Computed values

At the r2SCAN meta-GGA level, ReO3-type CaNbF6 shows a mass density of 2.70 g/cm^3 and a crystal binding energy relative to isolated atoms of 5.34 eV/atom. At the r2SCAN+U level, MnPO4 in C2/c shows a mass density of 3.76 g/cm^3 and a ΔE vs. competing phases of -47 meV/atom. Experimentally, MnPO4 (purpurite, Pnma) has a density of 3.4 g/cm³. According to PBE+U, MnCrO4 in Cmcm has a mass density of 3.47 g/cm^3. At the r2SCAN meta-GGA level, K4Cu4Co3S8 in P1 shows a mass density of 3.69 g/cm^3, a ΔE vs. competing phases of 14 meV/atom, a crystal binding energy relative to isolated atoms of 3.75 eV/atom and an electronic DOS g(EF) of 0.22 per eV per atom. According to r2SCAN+rVV10, Na2Li3AuO4 in C2/m has a mass density of 4.68 g/cm^3, a ΔE vs. competing phases of 25 meV/atom and a crystal binding energy relative to isolated atoms of 3.74 eV/atom. At the r2SCAN meta-GGA level, Li2Ni3Cu3 in R32 shows a mass density of 7.11 g/cm^3, a ΔE vs. competing phases of 59 meV/atom, a crystal binding energy relative to isolated atoms of 3.54 eV/atom and an electronic DOS g(EF) of 0.56 per eV per atom. According to r2SCAN+rVV10, Tl3Hg3ScO3 in C2/m has a mass density of 10.43 g/cm^3 and a crystal binding energy relative to isolated atoms of 3.46 eV/atom. According to r2SCAN+rVV10, TaO2(ClO2) in C2 has a mass density of 5.28 g/cm^3, a ΔE vs. competing phases of 231 meV/atom and a crystal binding energy relative to isolated atoms of 5.16 eV/atom. According to r2SCAN meta-GGA, KBe4As3 in R-3m (spin-paired calculation) has a mass density of 3.59 g/cm^3 and a crystal binding energy relative to isolated atoms of 3.39 eV/atom. According to DFT (PBE), Ga2TeSe2 in Cc (spin-paired calculation) has a mass density of 5.03 g/cm^3 and a crystal binding energy relative to isolated atoms of 3.06 eV/atom. At the r2SCAN meta-GGA level, RhPSe in Pca21 shows a mass density of 7.13 g/cm^3, a ΔE vs. competing phases of -128 meV/atom and a crystal binding energy relative to isolated atoms of 4.54 eV/atom. When RhPSe (pyrite type, P213) is measured, the density is 7.26 g/cm³ (298 K, ordered, X-ray density). At the r2SCAN meta-GGA level, LiTaOF4 in C2 shows a mass density of 4.97 g/cm^3, a ΔE vs. competing phases of 15 meV/atom and a crystal binding energy relative to isolated atoms of 5.65 eV/atom. According to r2SCAN+rVV10, Rb5Nb4VO15 in P1 has a mass density of 4.71 g/cm^3 and a crystal binding energy relative to isolated atoms of 5.85 eV/atom. At the r2SCAN meta-GGA level, RbAl(CN2)2 in I4/mcm shows a mass density of 2.40 g/cm^3, a ΔE vs. competing phases of -3 meV/atom and a crystal binding energy relative to isolated atoms of 5.44 eV/atom. According to HSE06 hybrid DFT, CuBeP in P63mc has a mass density of 4.30 g/cm^3. At the r2SCAN meta-GGA level, Li4Mn2As3 in Imm2 shows a mass density of 3.68 g/cm^3, a crystal binding energy relative to isolated atoms of 3.05 eV/atom and an electronic DOS g(EF) of 0.229 per eV per atom. According to r2SCAN meta-GGA, Sr2CdWO6 in P21/c has a mass density of 6.90 g/cm^3, a ΔE vs. competing phases of -14 meV/atom and a crystal binding energy relative to isolated atoms of 5.60 eV/atom. According to r2SCAN meta-GGA, BaLaIn4 in P63/mmc (no spin) has a mass density of 6.22 g/cm^3, a crystal binding energy relative to isolated atoms of 3.23 eV/atom and an electronic DOS g(EF) of 0.419 per eV per atom. At the r2SCAN meta-GGA level, SrRh2Zn2 in I4/mmm shows a mass density of 7.45 g/cm^3, a ΔE vs. competing phases of 74 meV/atom, a crystal binding energy relative to isolated atoms of 3.48 eV/atom and an electronic DOS g(EF) of 0.41 per eV per atom. According to r2SCAN meta-GGA, LiMgPtAs in F-43m (no spin) has a mass density of 8.05 g/cm^3, a crystal binding energy relative to isolated atoms of 3.48 eV/atom and an electronic DOS g(EF) of 0.30 per eV per atom. According to r2SCAN meta-GGA, GdPtSi in I41md has a mass density of 10.32 g/cm^3, a crystal binding energy relative to isolated atoms of 6.02 eV/atom and an electronic DOS g(EF) of 0.54 per eV per atom. At the r2SCAN meta-GGA level, KCuThTe3 in Cmcm shows a mass density of 5.89 g/cm^3, a ΔE vs. competing phases of -26 meV/atom and a crystal binding energy relative to isolated atoms of 4.09 eV/atom. At the r2SCAN meta-GGA level, MgAl2Se4 in R-3m shows a mass density of 3.79 g/cm^3, a ΔE vs. competing phases of 29 meV/atom and a crystal binding energy relative to isolated atoms of 3.85 eV/atom. According to r2SCAN+rVV10, Mg(BH4)2 in P-4n2 has a mass density of 0.99 g/cm^3, a ΔE vs. competing phases of 8 meV/atom and a crystal binding energy relative to isolated atoms of 3.25 eV/atom. When Mg(BH4)2 (γ, Ia-3d) is measured, the density is 0.55 g/cm³.